DFT results

PBEsol with the coupling to phonons gives intermetallic Ac$_{2}$Cu (P$\bar{3}$m1) a Sommerfeld coefficient γ of 16.94 mJ/(mol K²).
PBEsol with the coupling to phonons predicts that intermetallic HfZr$_{3}$ (Pm$\bar{3}$m) has a Sommerfeld coefficient γ of 30.62 mJ/(mol K²).
PBEsol with the coupling to phonons predicts that YPt3Ge (P4mm) has a Sommerfeld coefficient γ of 6.45 mJ/(mol K²).